| Formula | Symmetry | System | Theory | Remark | Result | expt. |
|---|---|---|---|---|---|---|
| 2H-MoTe2 | P63/mmc | -2% uniaxial strain along [11-20] | r²SCAN+rVV10 | - | lowest zone-centre optic mode frequency (negative when imaginary) 23.31 cm-1 | - |
| monoclinic PbSiGe$_{2}$ | P2 | - | GGA-PBE | - | atomic volume 22.6 Å^3/atom | - |
| orthorhombic LaRe$_{4}$Ge$_{2}$ | Cmmm | - | r²SCAN, Reuss's bound at 300 K | - | bulk modulus (Reuss bound) at 300 K calculated with r²SCAN 159.4 GPa | - |
| ScIr5P | P4/mmm | - | r²SCAN | - | atomic volume 14.8 Å^3/atom | - |
| MnRuP | P-62m | - | r²SCAN | - | formation energy -0.66 eV per atom | - |
| TiMn4BeGa2 | R-3m | - | r²SCAN | the magnetic order is undecided | largest site-resolved magnetic moment 3.47 Bohr magnetons; saturation magnetic polarisation J$_{s}$ 1.22 T; magnitude of the spin polarization at the Fermi level 12 % | - |
| monoclinic SrCrSiO$_{4}$ | C2/c | - | r²SCAN+U | - | formation energy -2.89 eV per atom | - |
| TlFeS2 | I-4m2 | - | r²SCAN | - | ρ 5.93 g/cm3; atomisation energy per atom 3.69 eV per atom | TlFeS2 (raguinite): density 6.4 g/cm³ |
| monoclinic Cs$_{3}$PO$_{3}$S | P2$_{1}$/m | - | r²SCAN | - | ρ 4.26 g/cm3; E$_{compound}$ − E$_{competing}$ phases -40 meV/atom; atomisation energy per atom 4.22 eV per atom | - |
| Mo | Im-3m | -1.6% biaxial strain in the (001) plane | GGA-PBEsol | - | ρ 10.62 g/cm3; mean nearest-neighbour distance 2.691 Å; shortest Mo–neighbor distance in the first coordination shell 2.691 Å; longest Mo–neighbour distance in the first coordination sphere 2.691 Å; strain perpendicular to the (001) plane 1.110 % | unstrained Mo (bcc, Im-3m): density 10.24 g/cm³ (293 K) |
| tetragonal Nb$_{2}$RuH$_{2}$ | I4/mmm | - | r²SCAN | - | magnetic moment 0.00 μB per atom | - |
| Li4BaSn4Te7 | P-3m1 | - | r²SCAN | - | atomic volume 30.5 Å^3/atom | - |
| monoclinic BiSbSe$_{2}$Te | P2/m | 2D form, N = 2 layers | SevenNet-0+D3(BJ) (machine-learned potential) | - | cleavage energy 0.47 J m-2 | - |
| hexagonal Mo$_{2}$N | P6$_{3}$/mmc | - | GGA-PBEsol | - | magnetic moment 0.00 μB per atom | - |
| Lu2O2Se | P63/mmc | - | r²SCAN | - | atomic volume 16.2 Å^3/atom | - |
| TlCrBr3 | C2/c | - | r²SCAN+rVV10 | - | max. AM spin splitting 0.16 eV; mean altermagnetic band splitting 0.057 eV; energy of the lowest non-altermagnetic order relative to the lowest altermagnetic order 0.0 meV per magnetic atom | - |
| orthorhombic AcTe$_{2}$Se | Cmcm | nonmagnetic calculation | r²SCAN+rVV10 | - | atomic volume 31.6 Å^3/atom | - |
| trigonal NaGdAu$_{2}$Ge$_{2}$ | P$\bar{3}$m1 | - | GGA-PBE | - | largest site-resolved magnetic moment 6.95 Bohr magnetons; saturation magnetic polarisation J$_{s}$ 0.00 T; magnitude of the spin polarization at the Fermi level 0.0 %; energy of the lowest non-ferromagnetic order relative to the ferromagnetic state -1 meV per magnetic atom | - |
| orthorhombic LaSi | Cmcm | - | GGA-PBEsol | - | intrinsic resistivity at 300 K 40.3 μΩ cm | LaSi (Pnma): resistivity 340 μΩ cm (293 K) |
| orthorhombic Lu$_{2}$H$_{2}$SeI$_{2}$ | Imm2 | - | r²SCAN+D3 | - | atomic volume 21.3 Å^3/atom | - |
| Al2NP | R3m | (11-20) surface, 5.2 Å film | GGA-PBE | - | surface ionization potential (IP) 5.19 eV | - |
| monoclinic Li$_{2}$GeSiO$_{4}$ | Cm | gap: G0W0 | the Bethe-Salpeter equation (on r²SCAN's bands, from G0W0's gap) | - | calculated lowest dipole-allowed excitonic transition energy (using the G_0W_0 gap) 5.44 eV | - |
| YBr2 | I4/mmm | - | r²SCAN+rVV10, from the optical spectrum | - | free-carrier plasma energy 2.98 eV | - |
| monoclinic NaTeF$_{5}$ | Cm | gap: HSE06, wavelength: 589, thickness: 500 | r²SCAN with independent particles and HSE06's gap | - | difference in optical absorption threshold between polarizations 0.05 eV; absorption coefficient at 589 nm 0.00 per μm; high-frequency dielectric constant ε$_{∞}$ in the independent-particle approximation 2.30; ν$_{d}$ 48.8 | - |